DFT results

1. Ca2Ni5C3 (P4/mbm): r2SCAN hull distance 7 meV per atom, atomization energy per atom 5.21 eV/atom, DOS at E_F 0.60 per eV per atom, Sommerfeld parameter γ from the bare DOS at E_F 14.2 mJ/(mol K²), ρ_calc 5.27 g cm⁻³
2. Ca3Mg2Ni7 (R-3m): r2SCAN hull distance 68 meV per atom, atomization energy per atom 3.59 eV/atom, DOS at E_F 0.72 per eV per atom, Sommerfeld parameter γ from the bare DOS at E_F 20.4 mJ/(mol K²), ρ_calc 5.12 g cm⁻³
3. FeCoSi₂ (P2₁): r2SCAN hull distance 0.0 meV per atom, atomization energy per atom 5.08 eV/atom, DOS at E_F 0.14 per eV per atom, Sommerfeld parameter γ from the bare DOS at E_F 1.28 mJ/(mol K²), ρ_calc 6.63 g cm⁻³
4. Ti₃N₂S (P6₃/mmc): r2SCAN hull distance 77 meV per atom, atomization energy per atom 6.20 eV/atom, DOS at E_F 0.33 per eV per atom, Sommerfeld parameter γ from the bare DOS at E_F 4.68 mJ/(mol K²), ρ_calc 5.08 g cm⁻³
5. Hf5Sn2C3 (R-3m): r2SCAN hull distance 0.0 meV per atom, atomization energy per atom 7.02 eV/atom, DOS at E_F 0.25 per eV per atom, Sommerfeld parameter γ from the bare DOS at E_F 5.9 mJ/(mol K²), ρ_calc 11.84 g cm⁻³, formation enthalpy with spin-orbit coupling -0.904 eV/atom
6. ScHf₅Fe₄ (P4/mmm): r2SCAN hull distance 90 meV per atom, atomization energy per atom 5.52 eV/atom, DOS at E_F 0.36 per eV per atom, Sommerfeld parameter γ from the bare DOS at E_F 8.6 mJ/(mol K²), ρ_calc 11.27 g cm⁻³, formation enthalpy with spin-orbit coupling -0.077 eV/atom
7. CaScZnGa (F-43m): r2SCAN hull distance 85 meV per atom, atomization energy per atom 3.01 eV/atom, DOS at E_F 0.46 per eV per atom, Sommerfeld parameter γ from the bare DOS at E_F 4.36 mJ/(mol K²), ρ_calc 4.34 g cm⁻³
8. Y₃Zn₂Ga₉ (Immm): r2SCAN hull distance 26 meV per atom, atomization energy per atom 3.42 eV/atom, DOS at E_F 0.23 per eV per atom, Sommerfeld parameter γ from the bare DOS at E_F 7.6 mJ/(mol K²), ρ_calc 6.61 g cm⁻³
9. InGaSn₃ (P2₁/m): r2SCAN hull distance 136 meV per atom, atomization energy per atom 2.87 eV/atom, DOS at E_F 0.44 per eV per atom, Sommerfeld parameter γ from the bare DOS at E_F 5.25 mJ/(mol K²), ρ_calc 6.69 g cm⁻³, formation enthalpy with spin-orbit coupling 0.138 eV/atom
10. ZrTi2Rh (Immm): r2SCAN hull distance 83 meV per atom, atomization energy per atom 5.56 eV/atom, DOS at E_F 0.81 per eV per atom, Sommerfeld parameter γ from the bare DOS at E_F 7.64 mJ/(mol K²), ρ_calc 6.95 g cm⁻³
11. La₂RuPd (P4/mmm): r2SCAN hull distance 58 meV per atom, atomization energy per atom 5.05 eV/atom, DOS at E_F 0.25 per eV per atom, Sommerfeld parameter γ from the bare DOS at E_F 2.32 mJ/(mol K²), ρ_calc 8.58 g cm⁻³
12. Y3NiAl3 (C2/m): r2SCAN hull distance 46 meV per atom, atomization energy per atom 4.46 eV/atom, DOS at E_F 0.70 per eV per atom, Sommerfeld parameter γ from the bare DOS at E_F 11.55 mJ/(mol K²), ρ_calc 4.33 g cm⁻³
13. CuMnCr4Se8 (F-43m): r2SCAN hull distance 1 meV per atom, atomization energy per atom 3.75 eV/atom, DOS at E_F 0.27 per eV per atom, Sommerfeld parameter γ from the bare DOS at E_F 8.8 mJ/(mol K²), ρ_calc 5.48 g cm⁻³
14. Ti12Ga3Al (P4/mmm): r2SCAN hull distance 15 meV per atom, atomization energy per atom 4.59 eV/atom, DOS at E_F 0.87 per eV per atom, Sommerfeld parameter γ from the bare DOS at E_F 32.6 mJ/(mol K²), ρ_calc 5.17 g cm⁻³
15. Li₂IrSi₃ (P6₃/mmc): r2SCAN hull distance 0.0 meV per atom, atomization energy per atom 4.56 eV/atom, DOS at E_F 0.24 per eV per atom, Sommerfeld parameter γ from the bare DOS at E_F 3.42 mJ/(mol K²), ρ_calc 5.70 g cm⁻³, formation enthalpy with spin-orbit coupling -0.509 eV/atom; vs observed: Li2IrSi3 (trigonal, P31c): Sommerfeld coefficient 5.298 mJ/(mol K²) (specific heat)
16. Ag₃IrI₂F₆ (C2/m): r2SCAN hull distance 0.0 meV per atom, atomization energy per atom 3.15 eV/atom, DOS at E_F 0.14 per eV per atom, Sommerfeld parameter γ from the bare DOS at E_F 4.1 mJ/(mol K²), ρ_calc 6.14 g cm⁻³, formation enthalpy with spin-orbit coupling -1.199 eV/atom